Computed values

* MgZn₅S₆ (magnesium zinc sulfide) (space group P3m1, trigonal): GGA-PBEsol formation enthalpy -0.92 eV/atom